Simulation summary

| formula | symmetry | method | ratio of the lowest phonon gap's upper edge to its lower by r2SCAN (1 if there is no gap) | zero-point energy by r2SCAN [meV per atom] | vibrational entropy at 298 K by r2SCAN [J/(mol K)] |
|---|---|---|---|---|---|
| hexagonal TaP | P-6m2 | r2SCAN, harmonic | 1.59 | 47.7 | 49.0 |
| trigonal Sc2TaC2 | P-3m1 | r2SCAN, harmonic | 1.629 | 66.9 | 93.5 |
| orthorhombic TaOsP | Pnma | r2SCAN, harmonic | 1.59 | 38.8 | 91.8 |